formula, space group, theory, result
Ra2CuCl6, P21/c, r2SCAN+U+rVV10, site moments (Cu) 0.60 μB
monoclinic Cr2MnRb2Se6, C2/m, r2SCAN+rVV10, site moments (Mn) 3.38 μB; site moments (Cr) 2.92 μB
CsNa4Au3F12, Im-3, DFT-r2SCAN, site moments (Au) 0.38 μB; site moments (F) 0.06 μB
VCr2Ru, F-43m, DFT-r2SCAN, site moments (V) 1.21 μB; site moments (Ru) -0.36 μB